{"formula": "Rh5ZnGa6", "sg": "No. 71", "xc": "r2SCAN", "occupation n_4p per Ga atom": 2.1, "DOS-weighted average of E − EF over occupied Ga 4p states [eV]": -4.75}
{"formula": "C6H8CuIN2", "sg": "P21/c", "xc": "r2SCAN+rVV10 shifted to the HSE06 gap", "calculated optical absorption onset relative to Eg [eV]": 0.55, "threshold energy for direct absorption of 10 per micrometer [eV]": 3.02, "589 nm absorption coefficient due to k-conserving transitions [per μm]": 0.00, "ideal solar cell efficiency for a 0.5 μm thick absorber with direct absorption only [%]": 11.2}
{"formula": "kieserite-type MnSeO4·H2O", "xc": "r2SCAN+U", "averaged Mn self-IFC [N/m]": 142, "averaged H self-IFC [N/m]": 249, "averaged Se self-IFC [N/m]": 943, "averaged O self-IFC [N/m]": 316}
{"formula": "Zr6PdP2", "sg": "No. 189", "xc": "r2SCAN", "free-carrier plasma frequency [eV]": 3.23, "Fermi-surface rms average of vF [×10⁵ m/s]": 3.32, "product of electrical resistivity ρ and carrier mean free path λ [×10⁻¹⁶ Ω m²]": 16.3, "minimum plasma frequency [eV]": 2.48, "maximum Drude plasma frequency [eV]": 4.36, "resistivity–mean free path product along the best axis [×10⁻¹⁶ Ω m²]": 8.94}